r2SCAN+U predicts that rhombohedral BaNi₄O₈ (R3̄m) has a directionally averaged linear thermal expansion coefficient αL at 1000 K of 7.9 ppm/°C and a directionally averaged linear thermal expansion coefficient αL at 1300 K of 8.0 ppm/°C. r2SCAN gives monoclinic Sr₃OS₂ (C2/c) a 2p orbital population per O atom (occupied states) of 5.4, a mean energy of the filled oxygen 2p states measured from the valence band edge of -1.10 eV, a 3p orbital population per S atom (occupied states) of 5.4 and a mean energy of the filled sulfur 3p states measured from the valence band edge of -1.20 eV. r2SCAN gives monoclinic Y₂MoCoSi₂C (Cm) a DOS at the Fermi level of 0.62 per eV per atom. PET-OMat-S (machine-learned potential) predicts that orthorhombic Hf₄TiV (Amm2) has a heat of formation of 0.14 eV/atom. LDA predicts that Y2Pb (P4/nmm) has a heat of formation of -0.52 eV/atom. r2SCAN with HSE06 band edges predicts that the Ba_Rb defect in monoclinic Rb₂NaAl₆F₂₁ (C2) (remark: further charges may be stable; By its imaginary polar vibration the perfect crystal would distort at 0 K, and these numbers are for the undistorted form) has a photoluminescence linewidth at 300 K for recombination of a valence-band hole with the defect in charge state 0 of 0.65 eV. r2SCAN gives tetragonal MnNi₁₄Cu (P4/mmm) a Mn magnetic moment of 3.51 Bohr magnetons. r2SCAN gives Y2WMnSi2C (Cm) a Vzz at the W nucleus of -22.1 ×10²¹ V/m², a W quadrupolar asymmetry parameter ηQ of 0.71, a Vzz at the Mn nucleus of 3.22 ×10²¹ V/m², a Mn quadrupolar asymmetry parameter ηQ of 0.91, a magnitude of e²qQ/h at the Mn site of 25.7 MHz and a maximum manganese nuclear quadrupole resonance (NQR) frequency of 6.88 MHz.